{"formula": "Ca₃MnN₄", "sg": "Pmn2₁, No. 31", "xc": "hybrid DFT (HSE06)", "calculated E_g [eV]": 1.3}
{"formula": "ZrSe2 on Mo0.5W0.5Te2", "xc": "HSE06 with r2SCAN's spin-orbit shift", "remark": "unreliable, as it has next to no gap", "calculated E_g(Mo₀.₅W₀.₅Te₂) [eV]": 1.29, "calculated E_g(ZrSe₂) [eV]": 1.08}
{"formula": "C₁₅H₁₀N₂OS", "sg": "P1̄, No. 2", "xc": "r2SCAN+rVV10 shifted to the HSE06 gap", "index of refraction at 589 nm along a principal axis tilted 48° from b": 1.69, "n (λ = 589 nm, E at 34° to a)": 1.94, "589 nm refractive index for polarization 48° off the c-axis": 2.30}
{"formula": "TlTeF₅", "sg": "Pnma, No. 62", "xc": "r2SCAN+rVV10", "vibrational Helmholtz energy A_vib at 50 K [meV atom⁻¹]": 41, "vibrational Helmholtz energy A_vib at 100 K [meV atom⁻¹]": 35, "vibrational Helmholtz energy A_vib at 200 K [meV atom⁻¹]": 14, "vibrational Helmholtz energy A_vib at 298 K [meV atom⁻¹]": -16, "vibrational Helmholtz energy A_vib at 600 K [meV atom⁻¹]": -149, "vibrational Helmholtz energy A_vib at 1000 K [meV atom⁻¹]": -384}
{"formula": "Ti₂RhIn", "sg": "P4/mmm, No. 123", "xc": "DFT (r2SCAN)", "remark": "metallic, and in good metals electrons carry most of the heat", "B/G": 1.87, "speed of sound (longitudinal) [km s⁻¹]": 5.42, "transverse sound velocity [km s⁻¹]": 3.03, "Debye velocity [km s⁻¹]": 3.37, "T_D [K]": 390, "theoretical minimum κ_L [W/mK]": 0.96}
{"formula": "MgHfIr₂", "sg": "P4/mmm, No. 123", "xc": "DFT (r2SCAN)", "plasma frequency [eV]": 2.89, "rms band velocity at the Fermi level [×10⁵ m/s]": 4.78, "ρ_0λ product [×10⁻¹⁶ Ω m²]": 33.9, "lowest plasma frequency ω_p [eV]": 0.80, "ħω_p (max) [eV]": 3.50, "ρλ along the most favorable axis [×10⁻¹⁶ Ω m²]": 23.5}
{"formula": "La₃Zn₈Ga₃", "sg": "C2/m, No. 12", "xc": "DFT (r2SCAN)", "elastic modulus c44 [GPa]": 56.6, "elastic modulus c55 [GPa]": 25.1, "elastic modulus c66 [GPa]": 43.6, "elastic modulus c15 [GPa]": 2.9, "elastic modulus c25 [GPa]": -13.9, "elastic modulus c35 [GPa]": 17.8}
{"formula": "hulsite (Fe₃O₂(BO₃))", "xc": "r2SCAN+U", "net magnetic moment μ [μ_B/atom]": 0.0}
{"formula": "Ga₂SnTe", "sg": "I4̄2d, No. 122", "xc": "r2SCAN+rVV10 and r2SCAN", "piezoelectric stress coefficient e_33 maximized over crystal orientation [C/m²]": 0.43, "maximum longitudinal piezoelectric coefficient d_33* [pC/N]": 6.2, "maximum shear piezoelectric charge constant [pC/N]": 10.9, "hydrostatic d coefficient magnitude [pC/N]": 0.0, "maximum longitudinal piezoelectric voltage coefficient [mV m/N]": 36.6, "highest electromechanical coupling constant K² (thickness mode) [%]": 1.2}
{"formula": "MnNbSe₄", "sg": "P2/m, No. 10", "xc": "r2SCAN+rVV10", "elastic modulus c44 [GPa]": 13.5, "elastic modulus c55 [GPa]": 10.2, "elastic modulus c66 [GPa]": 33.1, "elastic modulus c15 [GPa]": -2.1, "elastic modulus c25 [GPa]": 4.0, "elastic modulus c35 [GPa]": 0.2}
{"formula": "Li₂PbCdBr₆", "sg": "R3, No. 146", "xc": "r2SCAN+rVV10", "in-plane (ab) electron effective mass [m0]": 0.88, "m_e* along c [m0]": 1.4}
{"formula": "defect chalcopyrite ZnIn₂Te₄ (100)/cubic AlSb (100) junction", "xc": "r2SCAN+rVV10", "shortest distance across the interface [Å]": 2.63}
{"formula": "C₅H₉N₃O₂", "sg": "P2₁/c, No. 14", "xc": "r2SCAN+rVV10", "ΔE_hull [meV atom⁻¹]": 194, "crystal binding energy relative to isolated atoms [eV/atom]": 4.50, "D_calc [g/cm³]": 1.46}
{"formula": "SrV2F12", "sg": "P-4m2", "case": "holes", "xc": "r2SCAN + SOC", "remark": "The holes are so heavy that they may hop rather than move in bands, which the calculation assumes", "absolute Seebeck coefficient S(T = 900 K) at doping level N = 1e+18 cm⁻³ [μV/K]": 965, "absolute Seebeck coefficient S(T = 900 K) at doping level N = 1e+19 cm⁻³ [μV/K]": 767, "absolute Seebeck coefficient S(T = 900 K) at doping level N = 1e+20 cm⁻³ [μV/K]": 569, "absolute Seebeck coefficient S(T = 900 K) at doping level N = 1e+21 cm⁻³ [μV/K]": 374}
{"formula": "Na₂YPuO₄", "sg": "P2/m, No. 10", "xc": "r2SCAN+U", "enthalpy of formation [eV/atom]": -2.9}
{"formula": "TiGa₃O₆", "sg": "R3, No. 146", "xc": "rVV10", "net magnetic moment μ [μ_B/atom]": 0.1}